Simulation summary

[r²SCAN] TlCu6O8I (Fm-3m): 6s-projected local density of states at the Fermi level per eV per thallium atom = 0.00, 6p-projected local density of states at the Fermi level per eV per thallium atom = 0.030, 3d-projected local density of states at the Fermi level per eV per copper atom = 0.27, 5p-projected local density of states at the Fermi level per eV per iodine atom = 0.038, 2p-projected local density of states at the Fermi level per eV per oxygen atom = 0.26
[r²SCAN] CuTiSiP (P4/nmm): 3d-projected local density of states at the Fermi level per eV per titanium atom = 0.50, 3d-projected local density of states at the Fermi level per eV per copper atom = 0.050, 3p-projected local density of states at the Fermi level per eV per silicon atom = 0.11, 3p-projected local density of states at the Fermi level per eV per phosphorus atom = 0.12